DFT results

rVV10 gives ordered Ge0.5Sn0.5S1.5Te0.5 (P3m1) (-1% biaxial strain in the (0001) plane) a lowest optical phonon at the zone centre (negative if imaginary) of 21.61 cm⁻¹. r2SCAN meta-GGA predicts that Pb3SnS4 (R-3m) (at 8 GPa) has a lowest optical phonon at the zone centre (negative if imaginary) of 49.11 cm⁻¹. PET-MAD-S 1.6 (machine-learned potential) predicts that ordered MgS0.25Se0.5Te0.25 (P-4m2) has a lowest optical phonon at the zone centre (negative if imaginary) of 56.82 cm⁻¹, a mean lattice thermal conductivity at 300 K of 11.79 W/(m K), a lattice thermal conductivity across the c axis at 300 K of 13.68 W/(m K), a lattice thermal conductivity along the c axis at 300 K of 8.018 W/(m K) and a mean lattice thermal conductivity at 300 K with a single isotope of each element of 12.54 W/(m K). DFT (PBEsol) gives CaPdZn6 (P4/mmm) a lowest optical phonon at the zone centre (negative if imaginary) of 29.25 cm⁻¹. When unstrained MgO (Fm-3m) is measured, the refractive index is 1.73 (at 589 nm). When unstrained MgO (phase not stated) is measured, the electronic permittivity is 2.95 (optical frequencies). r2SCAN meta-GGA gives MgO (P3m1) (+1.2% shear strain between [1-100] and [11-20]) a lowest optical phonon at the zone centre (negative if imaginary) of 86.57 cm⁻¹, a mean electronic relative permittivity of 2.831 and a long-wavelength refractive index (mean over directions) of 1.683. PET-OMat-S (machine-learned potential) gives CaLaGa4 (Imm2) (remark: doubtful: it relaxed to a cell whose proportions differ from the given one's by over 8%) a lowest optical phonon at the zone centre (negative if imaginary) of 79.57 cm⁻¹. PET-MAD-S 1.6 (machine-learned potential) gives NaAgC2 (P4/mmm) a lowest optical phonon at the zone centre (negative if imaginary) of 119.8 cm⁻¹. DFT (PBEsol) gives Sc2SnTe (R3m) a lowest optical phonon at the zone centre (negative if imaginary) of 102.3 cm⁻¹, a resistivity from phonons at 300 K (in the basal plane) of 48.06 μΩ cm, a resistivity from phonons at 300 K (along c) of 47.89 μΩ cm, an electron-phonon coupling constant λ of 0.256 and an electrons' mean free path at 300 K of 6.774 nm.